Computed values

NaTl$_2$PSe$_4$ (space group I$\bar{4}$2m) by r2SCAN + spin-orbit coupling → valence-band spin splitting Δ$_v$ 0.00 meV, valence-band linear Rashba/Dresselhaus spin-splitting coefficient 0.15 eV Å, conduction-electron spin splitting 45 meV, k-linear conduction-band spin-splitting coefficient 0.50 eV Å
BaH4I2O10·2H2O (space group C2/c) by r2SCAN + spin-orbit coupling → valence-band spin splitting Δ$_v$ 0.00 meV, valence-band linear Rashba/Dresselhaus spin-splitting coefficient 0.00 eV Å, conduction-electron spin splitting 0.00 meV, k-linear conduction-band spin-splitting coefficient 0.00 eV Å
C$_6$H$_4$N$_4$O$_2$Zn (space group P2$_1$2$_1$2$_1$) by r2SCAN + spin-orbit coupling → valence-band spin splitting Δ$_v$ 3 meV, conduction-electron spin splitting 0.00 meV
BeInF$_5$ (beryllium indium fluoride) (space group C2/c) by r2SCAN + spin-orbit coupling → valence-band spin splitting Δ$_v$ 0.00 meV, valence-band linear Rashba/Dresselhaus spin-splitting coefficient 0.00 eV Å, conduction-electron spin splitting 0.00 meV, k-linear conduction-band spin-splitting coefficient 0.00 eV Å
KAgClF (space group P6$_3$mc) by r2SCAN + spin-orbit coupling → valence-band spin splitting Δ$_v$ 0.00 meV, conduction-electron spin splitting 0.00 meV
Ca6P3N (space group R-3) by r2SCAN + spin-orbit coupling → valence-band spin splitting Δ$_v$ 0.00 meV, valence-band linear Rashba/Dresselhaus spin-splitting coefficient 0.00 eV Å, conduction-electron spin splitting 0.00 meV, k-linear conduction-band spin-splitting coefficient 0.00 eV Å
CeMgN$_2$ (cerium magnesium nitride) (space group Pnma) by r2SCAN + spin-orbit coupling → valence-band spin splitting Δ$_v$ 0.00 meV, valence-band linear Rashba/Dresselhaus spin-splitting coefficient 0.00 eV Å, conduction-electron spin splitting 0.00 meV, k-linear conduction-band spin-splitting coefficient 0.00 eV Å
C6H16F6N2OTi (space group P-1) by r2SCAN + spin-orbit coupling → valence-band spin splitting Δ$_v$ 0.00 meV, valence-band linear Rashba/Dresselhaus spin-splitting coefficient 0.00 eV Å, conduction-electron spin splitting 0.00 meV, k-linear conduction-band spin-splitting coefficient 0.00 eV Å
TlAgAu2F8 (space group I-4) by r2SCAN + spin-orbit coupling → valence-band spin splitting Δ$_v$ 12 meV, conduction-electron spin splitting 2 meV
Tl$_2$TeF (space group C2/m) by r2SCAN + spin-orbit coupling → valence-band spin splitting Δ$_v$ 0.00 meV, valence-band linear Rashba/Dresselhaus spin-splitting coefficient 0.00 eV Å, conduction-electron spin splitting 0.00 meV, k-linear conduction-band spin-splitting coefficient 0.00 eV Å
C$_{11}$H$_{15}$N$_5$O$_3$S (space group P2$_1$) by r2SCAN + spin-orbit coupling → valence-band spin splitting Δ$_v$ 0.00 meV, conduction-electron spin splitting 0.00 meV
La$_3$InO$_6$ (lanthanum indium oxide) (space group Cmc2$_1$) by r2SCAN + spin-orbit coupling → valence-band spin splitting Δ$_v$ 55 meV, conduction-electron spin splitting 0.00 meV
Ba2CaWN4 (space group Pmmn) by r2SCAN + spin-orbit coupling → valence-band spin splitting Δ$_v$ 0.00 meV, valence-band linear Rashba/Dresselhaus spin-splitting coefficient 0.00 eV Å, conduction-electron spin splitting 0.00 meV, k-linear conduction-band spin-splitting coefficient 0.00 eV Å
C$_{16}$H$_{17}$ClO$_6$ (space group C2) by r2SCAN + spin-orbit coupling → valence-band spin splitting Δ$_v$ 0.00 meV, conduction-electron spin splitting 0.00 meV
La$_3$In$_5$O$_{12}$ (lanthanum indium oxide) (space group Ia$\bar{3}$d) by r2SCAN + spin-orbit coupling → valence-band spin splitting Δ$_v$ 0.00 meV, valence-band linear Rashba/Dresselhaus spin-splitting coefficient 0.00 eV Å, conduction-electron spin splitting 0.00 meV, k-linear conduction-band spin-splitting coefficient 0.00 eV Å
TlCeAlS$_4$ (thallium cerium aluminum sulfide) (space group P2$_1$/m) by r2SCAN + spin-orbit coupling → valence-band spin splitting Δ$_v$ 0.00 meV, valence-band linear Rashba/Dresselhaus spin-splitting coefficient 0.00 eV Å, conduction-electron spin splitting 0.00 meV, k-linear conduction-band spin-splitting coefficient 0.00 eV Å
MgBrCl (space group C2/m) by r2SCAN + spin-orbit coupling → valence-band spin splitting Δ$_v$ 0.00 meV, valence-band linear Rashba/Dresselhaus spin-splitting coefficient 0.00 eV Å, conduction-electron spin splitting 0.00 meV, k-linear conduction-band spin-splitting coefficient 0.00 eV Å
Hf2RuPdBi2 (space group I-42d) by r2SCAN + spin-orbit coupling → valence-band spin splitting Δ$_v$ 6 meV, valence-band linear Rashba/Dresselhaus spin-splitting coefficient 0.19 eV Å, conduction-electron spin splitting 0.00 meV, k-linear conduction-band spin-splitting coefficient 0.05 eV Å
C$_{18}$H$_{12}$N$_6$ (space group P$\bar{1}$) by r2SCAN + spin-orbit coupling → valence-band spin splitting Δ$_v$ 0.00 meV, valence-band linear Rashba/Dresselhaus spin-splitting coefficient 0.00 eV Å, conduction-electron spin splitting 0.00 meV, k-linear conduction-band spin-splitting coefficient 0.00 eV Å
GeHTe (space group P$\bar{1}$) by r2SCAN + spin-orbit coupling → valence-band spin splitting Δ$_v$ 0.00 meV, valence-band linear Rashba/Dresselhaus spin-splitting coefficient 0.00 eV Å, conduction-electron spin splitting 0.00 meV, k-linear conduction-band spin-splitting coefficient 0.00 eV Å
ZnCrO4 (space group Cmcm) by r2SCAN + spin-orbit coupling → valence-band spin splitting Δ$_v$ 0.00 meV, valence-band linear Rashba/Dresselhaus spin-splitting coefficient 0.00 eV Å, conduction-electron spin splitting 0.00 meV, k-linear conduction-band spin-splitting coefficient 0.00 eV Å
BaGaSbO5 (space group C2/c) by r2SCAN + spin-orbit coupling → valence-band spin splitting Δ$_v$ 0.00 meV, valence-band linear Rashba/Dresselhaus spin-splitting coefficient 0.00 eV Å, conduction-electron spin splitting 0.00 meV, k-linear conduction-band spin-splitting coefficient 0.00 eV Å
AcTh$_2$GeN$_5$ (space group I4/mcm) by r2SCAN + spin-orbit coupling → valence-band spin splitting Δ$_v$ 0.00 meV, valence-band linear Rashba/Dresselhaus spin-splitting coefficient 0.00 eV Å, conduction-electron spin splitting 0.00 meV, k-linear conduction-band spin-splitting coefficient 0.00 eV Å
CaThBr6 (space group Pmma) by r2SCAN + spin-orbit coupling → valence-band spin splitting Δ$_v$ 0.00 meV, valence-band linear Rashba/Dresselhaus spin-splitting coefficient 0.00 eV Å, conduction-electron spin splitting 0.00 meV, k-linear conduction-band spin-splitting coefficient 0.00 eV Å
BaZn$_2$(BO$_3$)$_2$ (space group P2$_1$2$_1$2$_1$) by r2SCAN + spin-orbit coupling → valence-band spin splitting Δ$_v$ 5 meV, valence-band linear Rashba/Dresselhaus spin-splitting coefficient 0.06 eV Å, conduction-electron spin splitting 0.00 meV
BeSeO3 (space group Pbca) by r2SCAN + spin-orbit coupling → valence-band spin splitting Δ$_v$ 0.00 meV, valence-band linear Rashba/Dresselhaus spin-splitting coefficient 0.00 eV Å, conduction-electron spin splitting 0.00 meV, k-linear conduction-band spin-splitting coefficient 0.00 eV Å
α-aluminium sulphide (space group P6$_1$) by r2SCAN + spin-orbit coupling → valence-band spin splitting Δ$_v$ 0.00 meV, conduction-electron spin splitting 0.00 meV
CABB (Cs$_2$AgBiBr$_6$) (space group Fm$\bar{3}$m) by r2SCAN + spin-orbit coupling → valence-band spin splitting Δ$_v$ 0.00 meV, valence-band linear Rashba/Dresselhaus spin-splitting coefficient 0.00 eV Å, conduction-electron spin splitting 0.00 meV, k-linear conduction-band spin-splitting coefficient 0.00 eV Å
YInBr$_4$ (yttrium indium bromide) (space group C2/m) by r2SCAN + spin-orbit coupling → valence-band spin splitting Δ$_v$ 0.00 meV, valence-band linear Rashba/Dresselhaus spin-splitting coefficient 0.00 eV Å, conduction-electron spin splitting 0.00 meV, k-linear conduction-band spin-splitting coefficient 0.00 eV Å
HeAs$_2$O$_3$ (space group Fd$\bar{3}$m) by r2SCAN + spin-orbit coupling → valence-band spin splitting Δ$_v$ 0.00 meV, valence-band linear Rashba/Dresselhaus spin-splitting coefficient 0.00 eV Å, conduction-electron spin splitting 0.00 meV, k-linear conduction-band spin-splitting coefficient 0.00 eV Å
SrZn$_2$Ti$_2$O$_7$ (strontium zinc titanium oxide) (space group Imm2) by r2SCAN + spin-orbit coupling → valence-band spin splitting Δ$_v$ 1 meV, conduction-electron spin splitting 0.00 meV
C5H4N2O7U (space group P21/c) by r2SCAN + spin-orbit coupling → valence-band spin splitting Δ$_v$ 0.00 meV, valence-band linear Rashba/Dresselhaus spin-splitting coefficient 0.00 eV Å, conduction-electron spin splitting 0.00 meV, k-linear conduction-band spin-splitting coefficient 0.00 eV Å